Simulation summary

formula	symmetry	theory	remark	result
SiAsS	P-1	LDA	doubtful: it relaxed to a cell whose proportions differ from the given one's by over 8%	unit cell volume 128.0 Å³; number of formula units Z 2; volume per atom 21.33 Å³
NbO2	P-1, no. 2	r²SCAN	-	volume of the unit cell 114.8 Å³; number of formula units Z 3; volume per atom 12.75 Å³
Ge5SiN8	F-43m, no. 216	PET-OMat-S (machine-learned potential)	-	unit cell volume 555.5 Å³; number of formula units Z 4
CoTaO4	I41md	r²SCAN+U	-	unit-cell volume (24 atoms) 262.1 Å³